Computed values

## AuSbS2 [R-3m]
r2SCAN+rVV10 results
conventional cell volume (hexagonal axes): 314.0 Å³
number of formula units Z: 3

## α-stannous sulfide
optB86b-vdW results
conventional cell volume (Z = 4): 194.9 Å³
volume per atom: 24.37 Å³

## Cl4KLiZn [P2]
r2SCANh results
conventional cell volume (Z = 1): 184.9 Å³

## zinc-blende ZnTe
DFT-PBE results
conventional cell volume (Z = 4): 235.9 Å³

## Pb3Si5 [Cm]
DFT-PBEsol results
conventional cell volume: 426.0 Å³
number of atoms in the cell: 16

## AlCoF5 [C2/m]
r2SCAN+U results
conventional cell volume: 162.5 Å³
number of atoms in the cell: 14

## S3Se5Zr4 [Cm]
r2SCAN+D3(BJ) results
conventional cell volume: 585.9 Å³
number of formula units Z: 2
volume per atom: 24.41 Å³

## Ti [Im-3m]
PBEsol+SOC results
conventional cell volume (2 atoms): 33.01 Å³

## Hg3P8Zn [C2/m]
rVV10 results
conventional cell volume: 525.2 Å³
number of atoms in the cell: 24

## HHfNO [P-421m]
r2SCAN+D4 results
conventional cell volume (Z = 4): 141.6 Å³

## HfZrN2 [P-6m2]
PET-MAD-S 1.6 (machine-learned potential) results
conventional cell volume: 47.08 Å³
number of formula units Z: 1
volume per atom: 11.77 Å³

## Ga2Os [I4/mmm]
DFT-r2SCAN results
conventional cell volume: 84.42 Å³
number of formula units Z: 2

## HgMgS5Zn3 [R3m]
PET-OMat-S+D3(BJ) (machine-learned potential) results
conventional cell volume (hexagonal axes): 636.4 Å³
number of formula units Z: 3

## MoS2Se6W3 [Pmm2]
GFN1-xTB (tight binding) results
remark: doubtful: it relaxed to a cell whose proportions differ from the given one's by over 8%
conventional cell volume: 221.9 Å³
number of atoms in the cell: 12
volume per atom: 18.49 Å³

## CsCu3O2 [P-3m1]
r2SCAN+rVV10 results
conventional cell volume: 120.9 Å³
number of atoms in the cell: 6

## AsFe4GaIr2 [P-4m2]
DFT-PBE results
conventional cell volume: 105.1 Å³
number of atoms in the cell: 8